{"compound": "EuGe2-type BaSi₂", "method": "MS-PBEl", "volume of the conventional unit cell [Å³]": 77.11, "number of formula units Z": 1, "volume per atom [Å³]": 25.70}
{"compound": "VRh₃ intermetallic", "space_group": "Pm-3m", "method": "LDA", "volume of the conventional unit cell (4 atoms) [Å³]": 52.04}
{"compound": "magnesium cadmium zinc telluride (Mg₂CdZnTe₄)", "space_group": "Pm", "method": "SevenNet-l3i5 (machine-learned potential)", "volume of the conventional unit cell [Å³]": 269.8, "number of atoms in the cell": 8, "volume per atom [Å³]": 33.72}
{"compound": "Bi₂OF₄", "space_group": "C2/c", "method": "r2SCAN", "volume of the conventional unit cell [Å³]": 393.4, "number of atoms in the cell": 28}
{"compound": "Ti₂InN MAX phase", "method": "MACE-MPA-0 (machine-learned potential)", "volume of the conventional unit cell (Z = 2) [Å³]": 116.9, "volume per atom [Å³]": 14.61}
{"compound": "VO2F", "space_group": "P1", "method": "r2SCAN", "volume of the conventional unit cell [Å³]": 293.3, "number of formula units Z": 6}
{"compound": "vanadium chromium phosphide (VCrP₈)", "space_group": "C2", "method": "PET-OMat-S (machine-learned potential)", "volume of the conventional unit cell [Å³]": 307.3, "number of atoms in the cell": 20}
{"compound": "VWO5", "space_group": "Pmma", "method": "PBE", "volume of the conventional unit cell [Å³]": 166.3, "number of atoms in the cell": 14}